| compound | symmetry | theory | energy above the ground-state hull [meV atom⁻¹] | D_calc [g/cm³] |
|---|---|---|---|---|
| monoclinic V₄TiFeO₁₂ | #5 | r2SCAN+U | 62 | 3.38 |